Computed values

r2SCAN meta-GGA run on YPd5Au2 (space group Pbam) finished: plasma frequency = 3.76 eV, rms Fermi velocity = 5.62 ×10⁵ m/s, resistivity times mean free path = 21.1 ×10⁻¹⁶ Ω m², lowest plasma frequency = 2.93 eV, highest plasma frequency = 4.29 eV, resistivity times mean free path along best axis = 17.3 ×10⁻¹⁶ Ω m²
r²SCAN+U run on MgFe4P12O36 (space group P1) finished: volume = 11.8 Å³/atom
HSE06 hybrid DFT run on α-Al2O3 (space group R-3c), substitutional titanium on the aluminum site finished: zero phonon line (electron capture at charge +1) = 4.07 eV, relaxation energy (electron capture at charge +1) = 1.31 eV, mean phonon energy (electron capture at charge +1) = 98 meV, lower bound on the Huang Rhys factor (electron capture at charge +1) = 13.3, classical barrier to nonradiative capture (electron capture at charge +1) = 1.46 eV, emission peak if radiative (electron capture at charge +1) = 2.76 eV
r2SCAN meta-GGA run on ZrCu3Zn (space group P21/m) finished: unscreened plasma energy of free electrons = 3.85 eV, least unscreened plasma energy over polarisations = 2.89 eV, lowest plasmon = 13.79 eV, plasmonic quality −ε1/ε2 at 633 nm = 0.30, sunlight absorbed by an opaque piece = 38 %, daylight through a 10 nm film = 27 %